r²SCAN predicts that Sc2Mg3Zn3 (R3m) has a reflectance (λ = 450 nm) of 50 %, a reflectance (λ = 550 nm) of 52 %, a reflectance (λ = 633 nm) of 52 % and a reflectance (λ = 650 nm) of 52 %.
r²SCAN gives rhombohedral SrCa2Pd2Pt7 (R-3m, No. 166) a shortest Pt–Pt distance of 2.67 Å, a shortest Pd–Pt bond length of 2.71 Å, a shortest Ca–Pt bond length of 3.08 Å and a shortest Sr–Pd bond length of 3.12 Å.
r²SCAN gives a random substitutional alloy of Pt3In0.75Mn0.25 (Pm-3m, No. 221) an average magnitude of the local Pt spin moment (atomic spheres) of 0.06 Bohr magnetons and an average magnitude of the local Mn spin moment (atomic spheres) of 4.14 Bohr magnetons.
r2SCAN+rVV10 predicts that orthorhombic SrRhBi (Pnma, No. 62) has a bare Drude plasma energy of 3.20 eV, a minimum unscreened plasma energy over polarizations of 2.73 eV, a lowest plasmon frequency of 12.64 eV, a solar-weighted absorptance of an optically thick sample of 49 %, a light transmittance τv of a 10 nm layer of 49 % and a hyperbolic bandwidth of 0.00 eV.